Calculated properties

crystal	space group	method	m* of holes at 9° from the c-axis [mₑ]	hole effective mass at 9° from the normal to the bc plane [mₑ]	hole effective mass along the b axis [mₑ]
(NO)(SO3Cl)	P21/c	r²SCAN+rVV10	5.4	22	33